| Formula | Symmetry | System | Functional | Remark | Mean electron effective mass [m_e] |
|---|---|---|---|---|---|
| orthorhombic Zn$_{3}$CdS$_{2}$Se$_{2}$ | No. 25 | - | HSE12s | - | 0.16 |
| triclinic Sr$_{3}$TeO$_{6}$ | No. 2 | - | r2SCAN meta-GGA | - | 0.54 |
| trigonal Bi$_{4}$GeTe$_{6}$S | No. 164 | - | r2SCAN+rVV10 | - | 0.45 |
| cubic AlIrZrMg | No. 216 | - | r2SCAN+rVV10 | - | 1.26 |
| orthorhombic AgYSrTe$_{2}$S | No. 63 | - | r2SCAN+rVV10 | - | 0.53 |
| rhombohedral CoO$_{8}$Cl$_{2}$ | No. 148 | two-dimensional (2D) nanosheet, 1-layer | r2SCAN+rVV10 | doubtful | 8.89 |
| tetragonal Cu$_{2}$CeLaO$_{2}$Se$_{2}$ | No. 99 | - | r2SCAN meta-GGA | - | 1.30 |
| C4H18B10N2 | C2/c | - | r2SCAN+rVV10 | - | 12.00 |
| monoclinic CsCO$_{2}$N$_{6}$ | No. 14 | - | r2SCAN meta-GGA | - | 34.00 |
| orthorhombic BaSbO$_{2}$At | No. 63 | - | r2SCAN+rVV10 | - | 0.74 |
| trigonal GeBi$_{2}$Sb$_{2}$Te$_{7}$ | No. 164 | - | HSE06 hybrid DFT | - | 0.15 |
| tetragonal Sc$_{4}$SiGeO$_{10}$ | No. 119 | - | DFT (PBEsol) | - | 0.69 |
| cubic MoScF$_{6}$ | No. 225 | - | r2SCAN+U | - | 1.80 |
| Ra3Rh2H12 | P-3m1 | - | r2SCAN meta-GGA | - | 1.10 |
| triclinic C$_{28}$H$_{30}$O$_{2}$S$_{2}$ | No. 2 | at 3 GPa | r2SCAN+D4 | doubtful: the cell isn't fully relaxed | 1.13 |
| orthorhombic Pd$_{3}$ZnO$_{6}$ | No. 65 | - | r2SCAN meta-GGA | - | 0.66 |
| tetragonal CrBO$_{4}$ | No. 82 | - | r2SCAN meta-GGA | - | 4.62 |
| WSiO5 | C2/c | - | r2SCAN meta-GGA | - | 1.20 |
| orthorhombic Sn$_{2}$Pb$_{5}$Se$_{7}$ | No. 71 | Immm atomic arrangement with 43% mixed pairs | BLYP | doubtful: the gap is so narrow that the bands may be inverted | 0.11 |
| langbeinite-type Zr$_{2}$Ba$_{2}$Si$_{3}$O$_{12}$ | - | - | r2SCAN meta-GGA | - | 1.80 |
| K3NiPd3O8 | C2/m | - | r2SCAN+U | - | 2.90 |
| monoclinic Zr$_{2}$HfS$_{6}$ | No. 12 | - | r2SCAN+rVV10 | - | 0.72 |
| trigonal Ag$_{2}$NaTlSe$_{2}$ | No. 164 | - | r2SCAN meta-GGA | doubtful: the gap is so narrow that the bands may be inverted | 0.05 |
| trigonal MnBiAgCl$_{6}$ | No. 163 | - | r2SCAN+U+rVV10 | - | 1.10 |